DFT results

Calculations on a Li atom occupying a Mg lattice site in ordered Mg0.5Zn0.5Se (P3m1) with r2SCAN+rVV10 with HSE06 band edges (remark: further charges may be stable) yield an emission FWHM at 300 K for electron capture in charge state 0 of 0.40 eV.
With r2SCAN meta-GGA, we obtain for Cu2AuSi (Pnma) a closest Cu–Si contact distance of 2.38 Å and a closest Au–Si contact distance of 2.46 Å.